r2SCAN predicts that CaRhH7 (Cm) has an absolute Raman efficiency of the dominant line in the 1800–2800 cm⁻¹ window of 1022.7 10⁻⁹ per cm and steradian.
r2SCAN gives SrMg2RuH8 (P-3m1) an absolute Raman efficiency of the dominant line in the 1800–2800 cm⁻¹ window of 657.0 10⁻⁹ per cm and steradian.